Computed values

Ag2ZnSnS4 [I-42m] was studied in hybrid DFT (HSE06), where its theoretical largest gap near E_F equals 1.409 eV and its theoretical energy gap between occupied and unoccupied states equals 1.409 eV.

Within r²SCAN+rVV10 shifted to the HSE06 gap, C₆H₅NO₇PbS [P1̄, no. 2] is found to have a n(0) of 1.95, a high-frequency dielectric constant ε_∞ of 3.79, an index of refraction at 589 nm of 2.08, a long-wavelength birefringence of 0.591, a refractive-index anisotropy at 589 nm of 0.850 and a direct absorption onset at α = 1 μm⁻¹ of 2.99 eV.

Within r²SCAN+rVV10 shifted to the HSE06 gap, C₁₃H₁₈N₂O₆ [P1̄, no. 2] is found to have a direct absorption onset at α = 1 μm⁻¹ of 4.06 eV, a theoretical onset energy in excess of the band gap E_g of 0.01 eV, a direct absorption onset at α = 10 μm⁻¹ of 4.12 eV, a direct-transition absorption coefficient α(589 nm) of 0.00 per μm and a maximum theoretical PV efficiency for a 0.5-micrometer-thick absorber (direct absorption only) of 0.0 %.

Within r²SCAN+rVV10, CeK₂I₄Br₂ [C2/m, no. 12] is found to have a mean Bader charge on potassium atoms of 0.87 e, a mean Bader charge on cerium atoms of 1.91 e, a mean Bader charge on iodine atoms of -0.59 e and a mean Bader charge on bromine atoms of -0.64 e.

Within hybrid DFT (HSE06), Al₂BeMgSrN₄ [P2/m, no. 10] is found to have a formation enthalpy of -1.1 eV per atom.

Within DFT (r2SCAN), MgCaBa [P4/nmm, no. 129] is found to have an average Bader volume per Ba atom of 42.0 Å3, an average Bader volume per Ca atom of 24.5 Å3 and an average Bader volume per Mg atom of 69.7 Å3.

Within DFT (r2SCAN), TaKCl₂F₄ [P4₂/mcm, no. 132] is found to have a V_zz at the F nucleus of 4.02 ×10²¹ V/m² and a quadrupole asymmetry parameter for fluorine of 0.50.

AlNaP₂S₆ [Fdd2, no. 43] was studied in DFT (r2SCAN), where its hull distance equals 0.0 meV atom⁻¹, its cohesive energy per atom equals 3.69 eV per atom and its mass per unit volume equals 2.14 g/cc.

Antisite cadmium on the sodium sublattice (Cd_Na) in Suzuki-type CdNa₆Cl₈ (Δμ at the growth limit of lowest defect ΔH_f) was studied in r²SCAN with HSE06 band edges, where its formation energy (E_F = E_g/2) equals -0.20 eV.

half-Heusler PbPtZr was studied in LDA+SOC, where its theoretical E_g^dir equals 1.238 eV.

The (001) facet of Al₂TmGe₂ [P4/nmm, no. 129] was studied in DFT (r2SCAN), where its surface formation energy equals 0.8 J/m^2.

Within DFT (r2SCAN), Ni₂Dy₅Sb [I4/mcm, no. 140] (remark: 4f moments left out) is found to have a magnetic moment per atom of 0.0 μB per atom.

Within DFT (LDA), ordered ZnSn₀.₅Ge₀.₅P₂ [I4̄, no. 82] (+1.2% shear, axes [100] and [001]) is found to have a ΔE vs. the undeformed cell of 0.585 meV atom⁻¹ and a τ of 0.766 GPa.

the MoTeS/PdSe₂ vdW heterojunction was studied in r²SCAN+rVV10 with HSE06 band edges (remark: this method failed a lab check: barrier for holes), where its valence band offset (PdSe₂ relative to MoTeS) equals 0.200 eV.

amorphous As₃₉Ge₂₆S₃₅ was studied in DFT (r2SCAN) (remark: a learned potential made the glass), where its static dielectric constant ε_0 equals 12.091.

Within PBEsol+DMFT, InCu₆O₈ [Fm3̄m, no. 225] is found to have a maximum long-time d-shell magnetic moment in the paramagnetic phase of 0.555 μ_B, a maximum instantaneous local moment of a d shell of 0.903 μ_B and a quasiparticle mass renormalization of 4.818.